DFT results

| Formula | Space group | System | Theory | Work function [eV] |
|---|---|---|---|---|
| Al4CoIr5 (110) surface | P4/mmm | 8.4 Å thick layer | PBEsol | 5.1 |